DFT results

According to PBEsol, C2Ga2TiZr5 in Amm2 has a unit cell volume of 335.5 Å³ and a number of atoms in the cell of 20.
According to r2SCAN, B2Cr2Ni in Immm has a cell volume V (Z = 2) of 86.68 Å³.
At the r2SCAN level, Co2Ge2NbV in Pm shows a conventional cell volume (Z = 4) of 346.6 Å³.
According to PET-OMat-S (machine-learned potential), KLuS2 in R-3m has a cell volume V (hexagonal axes) of 300.4 Å³ and a number of formula units Z of 3.
According to r2SCAN, Cu2AlBSe4 in I-4 has a volume of the conventional unit cell (Z = 2) of 307.2 Å³ and a volume per atom of 19.20 Å³.
According to optB88-vdW, B19 TiPd in Pmma has a cell volume (4 atoms) of 62.71 Å³.
According to r2SCAN+rVV10, CsNb2Sb2 in P-3m1 has a cell volume V of 448.6 Å³, a number of atoms in the cell of 15 and a volume per atom of 29.91 Å³.
At the r2SCAN level, CuZr2 in I4/mmm shows a unit cell volume of 115.9 Å³, a number of formula units Z of 2 and a volume per atom of 19.32 Å³.